First-principles data

* hexagonal AlSi2C2N (P63mc, #186): DFT-HSE06 calculated energy band gap 3.85 eV
* monoclinic FePdSb4 (P2/m, #10): r2SCAN+rVV10 net spin moment 0.00 μB per atom
* monoclinic CaSc2Se4 (P2/m, #10), electrons as charge carriers: r2SCAN+SOC (remark: The undoped crystal's own electrons and holes change the coefficient by 10 μV/K or more up to 10¹⁸ per cm³ at 900 K, and the second set's often at heavier doping and lower temperature too. Those values hang on the gap, and on giving electrons and holes the same relaxation time. r2SCAN usually makes a gap too narrow. HSE06 gives these bands a gap of 1.42 eV) Seebeck coefficient at 600 K and a carrier concentration of 1e+18 cm⁻³ -579 uV/K, Seebeck coefficient at 600 K and a carrier concentration of 1e+19 cm⁻³ -383 uV/K, Seebeck coefficient at 600 K and a carrier concentration of 1e+20 cm⁻³ -202 uV/K, Seebeck coefficient at 600 K and a carrier concentration of 1e+21 cm⁻³ -76 uV/K
* orthorhombic Mg5ZnGa6 (Immm, #71): DFT-r2SCAN K_0 57 GPa
* rhombohedral Cs2RbAmF6 (R-3m, #166): DFT-r2SCAN net spin moment 0.60 μB per atom
* wurtzite GaSb (P63mc, #186): DFT-r2SCAN polycrystalline longitudinal sound velocity 4.239 km s⁻¹, polycrystalline shear wave velocity 2.494 km s⁻¹, θ_D from elastic constants 268.4 K; vs measured: GaSb (F-43m): longitudinal speed of sound 4.3 km/s, transverse speed of sound 2.52 km/s, Debye temperature 266 K
* orthorhombic Rh2Sb (Pnma, #62): DFT-r2SCAN ΔE_f -0.36 eV atom⁻¹
* trigonal YSc2N3 (P-3m1, #164): r2SCAN+SOC (remark: The undoped crystal's own electrons and holes change the coefficient by 10 μV/K or more up to 10¹⁹ per cm³ at 600 K and up to 10²⁰ at 900 K, and the second set's often at heavier doping and lower temperature too. Those values, of which some even have their sign reversed, hang on the gap, and on giving electrons and holes the same relaxation time. r2SCAN usually makes a gap too narrow. HSE06 gives these bands a gap of 0.90 eV) undoped electrical conductivity over relaxation time along the a axis at 300 K 0.0025 ×10¹⁸ per Ω m s, undoped electrical conductivity over relaxation time along the a axis at 600 K 0.25 ×10¹⁸ per Ω m s, undoped electrical conductivity over relaxation time along the a axis at 900 K 1.5 ×10¹⁸ per Ω m s, σ_cc/τ at zero doping and T = 300 K 0.0027 ×10¹⁸ per Ω m s, σ_cc/τ at zero doping and T = 600 K 0.25 ×10¹⁸ per Ω m s, σ_cc/τ at zero doping and T = 900 K 1.5 ×10¹⁸ per Ω m s